Computed values

| Compound | Symmetry | Theory | Result |
|---|---|---|---|
| Mg2Pd5Bi | I4/mmm | r2SCAN | states at the Fermi level per eV per atom of its element (Pd 4d) 0.23; states at the Fermi level per eV per atom of its element (Bi 6s) 0.092; states at the Fermi level per eV per atom of its element (Bi 6p) 0.60 |
| BaZn2Sn2 | I4/mmm | r2SCAN | states at the Fermi level per eV per atom of its element (Ba 5d) 0.18; states at the Fermi level per eV per atom of its element (Zn 3d) 0.007; states at the Fermi level per eV per atom of its element (Sn 5s) 0.016; states at the Fermi level per eV per atom of its element (Sn 5p) 0.30 |
| Y2RhAu | Amm2 | r2SCAN | states at the Fermi level per eV per atom of its element (Y 4d) 0.75; states at the Fermi level per eV per atom of its element (Rh 4d) 0.26; states at the Fermi level per eV per atom of its element (Au 5d) 0.054 |
| Ti2PdZn | I4/mmm | r2SCAN | states at the Fermi level per eV per atom of its element (Ti 3d) 1.07; states at the Fermi level per eV per atom of its element (Pd 4d) 0.28; states at the Fermi level per eV per atom of its element (Zn 3d) 0.021 |
| SrNi2Cu3 | Cmcm | r2SCAN | states at the Fermi level per eV per atom of its element (Sr 4d) 0.42; states at the Fermi level per eV per atom of its element (Ni 3d) 1.09; states at the Fermi level per eV per atom of its element (Cu 3d) 0.19 |
| BaMgCu | I4/mmm | r2SCAN | states at the Fermi level per eV per atom of its element (Ba 5d) 1.31; states at the Fermi level per eV per atom of its element (Cu 3d) 0.066 |
| Pd2SnGe | Pmn21 | r2SCAN | states at the Fermi level per eV per atom of its element (Pd 4d) 0.15; states at the Fermi level per eV per atom of its element (Sn 5s) 0.068; states at the Fermi level per eV per atom of its element (Sn 5p) 0.25; states at the Fermi level per eV per atom of its element (Ge 4s) 0.080; states at the Fermi level per eV per atom of its element (Ge 4p) 0.26 |
| Mg2SnBi | P1 | r²SCAN+rVV10 | states at the Fermi level per eV per atom of its element (Sn 5s) 0.013; states at the Fermi level per eV per atom of its element (Sn 5p) 0.064; states at the Fermi level per eV per atom of its element (Bi 6s) 0.005; states at the Fermi level per eV per atom of its element (Bi 6p) 0.077 |
| Co5GaAl4 | P4/mmm | r2SCAN | states at the Fermi level per eV per atom of its element (Co 3d) 0.27; states at the Fermi level per eV per atom of its element (Ga 4s) 0.005; states at the Fermi level per eV per atom of its element (Ga 4p) 0.082; states at the Fermi level per eV per atom of its element (Al 3p) 0.082 |
| Sc3IrCu | Cmcm | r2SCAN | states at the Fermi level per eV per atom of its element (Sc 3d) 0.72; states at the Fermi level per eV per atom of its element (Ir 5d) 0.23; states at the Fermi level per eV per atom of its element (Cu 3d) 0.14 |
| La4CoPd | C2/c | r2SCAN | states at the Fermi level per eV per atom of its element (La 5d) 1.15; states at the Fermi level per eV per atom of its element (La 4f) 0.11; states at the Fermi level per eV per atom of its element (Co 3d) 0.40; states at the Fermi level per eV per atom of its element (Pd 4d) 0.12 |
| NiRh2Pt6 | C2/m | r2SCAN | states at the Fermi level per eV per atom of its element (Ni 3d) 1.09; states at the Fermi level per eV per atom of its element (Rh 4d) 1.43; states at the Fermi level per eV per atom of its element (Pt 5d) 0.98 |
| LaIrI | P-3m1 | r²SCAN+rVV10 | states at the Fermi level per eV per atom of its element (La 5d) 0.12; states at the Fermi level per eV per atom of its element (La 4f) 0.025; states at the Fermi level per eV per atom of its element (Ir 5d) 0.45; states at the Fermi level per eV per atom of its element (I 5p) 0.041 |
| Mg4Pt5Al | P4/mmm | r2SCAN | states at the Fermi level per eV per atom of its element (Pt 5d) 0.20; states at the Fermi level per eV per atom of its element (Al 3p) 0.28 |
| YZnF6 | Fm-3m | r2SCAN | states at the Fermi level per eV per atom of its element (Y 4d) 0.043; states at the Fermi level per eV per atom of its element (Zn 3d) 0.75; states at the Fermi level per eV per atom of its element (F 2p) 0.29 |
| Mg4Au3 | R-3m | r2SCAN | states at the Fermi level per eV per atom of its element (Au 5d) 0.034 |